{"formula": "ZrMg2", "sg": "I4/mmm", "xc": "DFT (r2SCAN)", "remark": "the magnetic order is undecided", "maximum local magnetic moment [μB]": 0.52, "abs(P(E_F)) [%]": 10}